Task: estimate the r2SCAN meta-GGA result for Ca<sub>3</sub>MgAl [Pm-3m].
Answer: mean Ca Bader volume 18.6 Å³, mean Mg Bader volume 45.3 Å³ and mean Al Bader volume 55.5 Å³

Q: What does r2SCAN+rVV10 give for Cs<sub>2</sub>NbI<sub>4</sub>F<sub>2</sub> [I4/mmm]?
A: The energy above hull (E<sub>hull</sub>) is 20 meV per atom, the atomization energy per atom is 3.66 eV per atom, the ρ is 4.28 g/cm³ and the formation energy with SOC is -1.881 eV per atom.

Task: estimate the r2SCAN meta-GGA result for the (10-110) surface of La2Th3CN4 [R-3m] (remark: on (1 0 −1 10), N next to Th, H to La, N and Th).
Answer: kinetic barrier to dissociation of surface-bound NH<sub>3</sub> with the r2SCAN meta-GGA 0.35 eV and E<sub>TS</sub> for NH<sub>3</sub> dissociation in r2SCAN -0.27 eV

Q: What does r2SCAN+U give for Na<sub>2</sub>VO(P<sub>2</sub>O<sub>7</sub>) [P2<sub>1</sub>/c]?
A: The electric field gradient V<sub>zz</sub> at V is 0.73 ×10²¹ V/m², the electric field gradient asymmetry η at the vanadium nucleus is 0.40, the absolute value of eQV_zz/h at the vanadium nucleus is 0.919 MHz and the highest ν<sub>NQR</sub>(V) is 0.194 MHz.

Task: estimate the r2SCAN meta-GGA result for Zr<sub>2</sub>PdZn<sub>3</sub> [Fmmm].
Answer: mean Zr Bader volume 15.2 Å³, mean Pd Bader volume 20.8 Å³ and mean Zn Bader volume 16.3 Å³

Q: What does r2SCAN+U give for CaCo<sub>2</sub>F<sub>6</sub> [P-31m]?
A: The energy above hull (E<sub>hull</sub>) is 26 meV per atom and the ρ is 3.83 g/cm³.

Q: What does r2SCAN meta-GGA give for Hf<sub>4</sub>Bi<sub>2</sub>SbAs [P-3m1]?
A: The plasma energy is 2.37 eV, the root-mean-square Fermi velocity is 4.09 ×10⁵ m/s, the figure of merit ρ<sub>0λ</sub> is 39.0 ×10⁻¹⁶ Ω m², the minimum unscreened plasma frequency is 1.98 eV, the ω<sub>p</sub>,max is 2.55 eV and the ρλ product along the best axis is 33.9 ×10⁻¹⁶ Ω m².

Q: What does r2SCAN+rVV10 give for FeAlSb [P3m1] (remark: the magnetic order is undecided)?
A: The net magnetization is 0.8 Bohr magnetons per atom.